Cd2SeTe (R3m) ((0001) biaxial strain, ε = +3%) was studied in PBE+D3(BJ), where its atomic volume equals 33.0 Å³/atom.
Within r²SCAN, YSc2GaN4 (Cmmm) is found to have a formation energy per atom of -1.57 eV atom⁻¹.